First-principles data

pyrochlore Bi2Ti2O7 by r2SCAN+U -> ρ 7.54 g/cm3, energy above the lowest-energy combination of other phases 48 meV/atom
orthorhombic Ba1 Ga2 O4 [Pmmn], ISPIN = 1 by r²SCAN -> ρ 5.97 g/cm3, cohesive energy 5.07 eV/atom
monoclinic Mg2 S3 Zn1 [Cc] by r²SCAN -> ρ 2.70 g/cm3, energy above the lowest-energy combination of other phases 29 meV/atom, cohesive energy 3.70 eV/atom
ScCu2Al [Fm-3m] by GGA-PBEsol -> ρ 5.75 g/cm3, energy above the lowest-energy combination of other phases -24 meV/atom, N(EF) 0.39 per eV per atom
monoclinic C1 Ge1 W4 [P2/c] by r²SCAN -> ρ 14.57 g/cm3, mean nearest-neighbor separation 2.186 Å, a-axis lattice constant 5.244 Å, b lattice parameter 7.113 Å, lattice parameter c 5.043 Å, conventional-cell β 96.56 degrees
monoclinic Ir1 O5 V2 [Pm] by r2SCAN+U -> ρ 7.46 g/cm3, energy above the lowest-energy combination of other phases 75 meV/atom, N(EF) 0.17 per eV per atom
orthorhombic Ba1 Bi1 Cs1 [Pnma] by r²SCAN -> ρ 5.21 g/cm3, energy above the lowest-energy combination of other phases -52 meV/atom, cohesive energy 2.59 eV/atom
Ga2AlAsTe3 [Cm] by r²SCAN -> ρ 5.09 g/cm3, energy above the lowest-energy combination of other phases 43 meV/atom, cohesive energy 3.14 eV/atom
glassy IGTO (Sn:Ga:In = 43:39:18) by r2SCAN+rVV10 (remark: a learned potential made the glass) -> mass density 6.254 g/cm3, tensile modulus 128.182 GPa, average cation CN 5.442, mean bond distance 2.031 Å, formation energy per atom -1.849 eV/atom
rhombohedral C2 Hf3 Sn2 [R-3m] by r²SCAN -> ρ 10.33 g/cm3, cohesive energy 6.50 eV/atom, N(EF) 0.651 per eV per atom
monoclinic B4 Cs2 O9 Si1 [C2] by r²SCAN -> ρ 3.51 g/cm3, energy above the lowest-energy combination of other phases -10 meV/atom, cohesive energy 6.19 eV/atom
tetragonal Al2 Hf1 Nb1 [I4/mmm] by r²SCAN -> ρ 7.68 g/cm3, energy above the lowest-energy combination of other phases 71 meV/atom, cohesive energy 5.39 eV/atom, N(EF) 0.44 per eV per atom
orthorhombic B1 Mo1 Ti1 [Cmcm] by r²SCAN -> ρ 7.04 g/cm3, energy above the lowest-energy combination of other phases 3 meV/atom, cohesive energy 6.13 eV/atom, N(EF) 0.47 per eV per atom
hexagonal Mg2 Se1 Te1 [P-6m2] by r2SCAN+rVV10 -> ρ 4.57 g/cm3, energy above the lowest-energy combination of other phases 60 meV/atom, cohesive energy 3.40 eV/atom
tetragonal Ga3 La1 Zn1 [I4mm] by r²SCAN -> ρ 6.92 g/cm3, energy above the lowest-energy combination of other phases -8 meV/atom, cohesive energy 3.37 eV/atom, N(EF) 0.24 per eV per atom
MgV2O5 [Cmcm] by r2SCAN+U -> ρ 3.39 g/cm3, energy above the lowest-energy combination of other phases 20 meV/atom